Simulation summary

GeNi3Y4 (No. 25)
functional: DFT-r2SCAN
magnetic moment: 0.00 μB per formula unit